Computed values

PBEsol+DMFT at 600 K with a fixed double counting gives Fe2Ba2LiN3 (C2/c, monoclinic) (double counting: fixed, bands: pbesol, kelvin: 600) a minimum of the magnetic-ion character at the VBM and at the CBM (DMFT, 0 if gapless or if the gap is set by a wide band) of 0.00 %.
DFT-PBEsol predicts that ordered In1.5Al0.5Se3 (R3, rhombohedral) (-1.5% equibiaxial strain in (0001)) has a lowest q = 0 optical phonon frequency ν_opt (minus sign if imaginary) of 48.38 1/cm.
DFT-r2SCAN gives Ga2Zn3Mg2 (C2/m, monoclinic) a single-crystal elastic constant C44 of 12.3 GPa, a single-crystal elastic constant C55 of 40.1 GPa, a single-crystal elastic constant C66 of 14.8 GPa, a single-crystal elastic constant C15 of -5.7 GPa, a single-crystal elastic constant C25 of 23.0 GPa and a single-crystal elastic constant C35 of -12.3 GPa.
r²SCAN+rVV10 predicts that C2/c Nb2O5(111) on P41212 TeO2(110) has a work of interfacial separation of 0.784 J/m², a shortest interfacial contact distance of 1.97 Å and an interfacial dipole of 0.829 eV.